Simulation summary

InSc3O6 (R-3) | r²SCAN (remark: doubtful) | κL,c(300 K): 7.612 W/m·K